r²SCANh run on monoclinic W₃Se₃S₂Te in Cm, strained +4.5% in shear between [100] and [010] finished: photon energy at which the absorption coefficient reaches 10 μm⁻¹ = 2.372 eV, 589 nm reflectivity = 35.97 %, n(589 nm) = 3.997, 589 nm extinction coefficient = 0.024, n(193 nm) = 2.336, 193 nm extinction coefficient = 2.458
DFT (r2SCAN) run on GaAlO3 in Pnma finished: photon energy at which the absorption coefficient reaches 10 μm⁻¹ = 4.884 eV, 589 nm reflectivity = 10.35 %, n(589 nm) = 1.948, 589 nm extinction coefficient = 0.000, n(193 nm) = 2.186, 193 nm extinction coefficient = 0.346